DFT results

1. Sc2CoNi in P4/mmm, No. 123: DFT (r2SCAN) scandium 3d density of states at the Fermi energy per eV per scandium atom 0.36, cobalt 3d density of states at the Fermi energy per eV per cobalt atom 0.12, nickel 3d density of states at the Fermi energy per eV per nickel atom 0.24
2. Y5Ir2In4 in Pbam, No. 55: DFT (r2SCAN) bulk modulus 77 GPa
3. Ra4SiI4 in C2/m, No. 12: r2SCAN+rVV10 volume per atom 47.6 A^3/atom
4. HfTiSnO6 in P42nm, No. 102: hybrid DFT (HSE06) calculated lowest direct bandgap 3.70 eV, calculated band gap with SOC 3.71 eV, calculated minimum vertical band gap in the presence of SOC 3.71 eV
5. ZnS in R3m, +4.5% biaxial strain in the (0001) plane, other dimensions held: DFT (r2SCAN) wavenumber of the lowest-lying optical phonon at the Brillouin zone centre (negative if imaginary) 59.25 cm⁻¹
6. wurtzite CdS in P63mc, +2% uniaxial strain along [0001]: AM05 wavenumber of the lowest-lying optical phonon at the Brillouin zone centre (negative if imaginary) 47.14 cm⁻¹
7. Co2AgZn3 in Cmmm: DFT (r2SCAN) EFG tensor eigenvalue Vzz for Co 1.45 ×10²¹ V/m², EFG asymmetry (Co) 0.65, magnitude of the Co quadrupole coupling constant 14.8 MHz, frequency of the uppermost Co NQR line 3.02 MHz, EFG tensor eigenvalue Vzz for Ag 8.01 ×10²¹ V/m², EFG asymmetry (Ag) 0.25
8. anorpiment (arsenic trisulfide) in P-1, No. 2, substitutional F on the S site, most favourable growth environment for this defect, position 2i, (x, y, z) = (0.31, 0.78, 0.62): r2SCAN+rVV10 with HSE06 band edges defect formation energy ΔHD,q (q = +1, EF = EV) 0.28 eV, defect formation energy ΔHD,q (q = 0, EF = EV) 1.21 eV, defect formation energy ΔHD,q (q = -1, EF = EV) 2.43 eV
9. CsNaTlBr3 in P21/m: hybrid DFT (HSE06) calculated band-gap energy 4.35 eV
10. Zr4CoAu in P4/mmm, No. 123: DFT (r2SCAN) EFG tensor eigenvalue Vzz for Co -2.00 ×10²¹ V/m², EFG asymmetry (Co) 0.00, magnitude of the Co quadrupole coupling constant 20.3 MHz, frequency of the uppermost Co NQR line 4.34 MHz
11. SrMg2Cu in R3m, No. 160, fixed SrMg2Pt cell: DFT (r2SCAN) density of states within about 0.2 eV of the Fermi energy 0.627 states/eV per atom, ⟨vF⟩ 5.738 10⁵ m/s, direction-averaged ωp 5.264 eV, bare in-plane plasma frequency ωp,ab 5.910 eV, Drude plasma energy ħω_p along the c axis 3.645 eV, directionally averaged resistivity–mean free path product 12.74 10⁻¹⁶ Ω m²
12. K2SrPuF8 in I-4m2, No. 119: r2SCAN+U E_f -3.76 eV/atom
13. rubidium magnesium phosphate (RbMgPO4) in Pna21, No. 33: DFT (r2SCAN) E above hull 0.0 meV/atom, energy of cohesion 5.17 eV/atom, ρ 3.06 g/cm³
14. InSb2Se4 in C2/m, No. 12, C2/m site ordering, fraction of unlike pairs = 47%: MACE-MPA-0 (machine-learned potential) (remark: doubtful: it includes the strain energy of another functional's geometry) energy relative to the C2/m ordering with 40% unlike pairs 14.18 meV/atom
15. Ca3Hg2As2P2 in Cm, No. 8: PET-OMAD-S (machine-learned potential) Voigt–Reuss–Hill shear modulus 29.26 GPa, Young's modulus E in the Hill approximation 73.85 GPa, maximum phonon frequency at Γ (simulation cell) 316.7 cm⁻¹, Ca3Hg2As4–Ca3Hg2P4 mixing energy (C2/m endmembers as reference) 7.310 meV/atom, Poisson's ratio νH in the Hill approximation 0.262, isotropic aggregate VP 3.860 km/s
16. NdCrOSe2 in C2/m, No. 12, 600 K: DFT (r2SCAN) κph ∥ a 2.8 W/(m·K), b-direction phonon thermal conductivity kph 4.2 W/(m·K), lattice thermal conductivity κl in the c direction 2.5 W/(m·K)
17. Ba2Cu2O5 in Pbam, No. 55: DFT (r2SCAN) mean-field estimate of the ordering temperature 38 K, paramagnetic Curie temperature θp 38 K, spin wave (SW) bandwidth WSW 296 meV
18. BaInAs in P4/nmm, No. 129: r2SCAN+rVV10, with independent particles imaginary refractive index k of the film at 193 nm 1.90, index of refraction of the film at 193 nm 1.22
19. 6H-PuAl3: DFT (r2SCAN) E_f -0.38 eV/atom; vs experimental value: formation enthalpy = -35.4 kcal/mol (298 K)
20. YMgCuAg in F-43m, No. 216: DFT (r2SCAN) electronic density of states at the Fermi level N(EF) 0.67 per eV per atom
21. monoclinic Ba2BiSbO6, substitutional Co on the Sb site, at the allowed chemical potentials that minimize its formation energy: r2SCAN with HSE06 band edges (remark: further charges may be stable) defect formation energy ΔHD,q (q = -2, EF = EV) 3.29 eV, defect formation energy ΔHD,q (q = -3, EF = EV) 4.96 eV, defect formation energy ΔHD,q (q = -4, EF = EV) 8.41 eV
22. V2PdSi2 in Immm, No. 71: r2SCAN+SOC calculated band-gap energy 0.00 eV
23. Hf2Nb3Cu2 in Cmmm, No. 65: DFT (r2SCAN) ρ 10.46 g/cm³, E_compound − E_competing phases 137 meV/atom, energy of cohesion 5.65 eV/atom, electronic DOS g(EF) 0.99 per eV per atom
24. ZrHfNiSi3 in Amm2, No. 38: DFT-PBEsol volume per atom 15.8 A^3/atom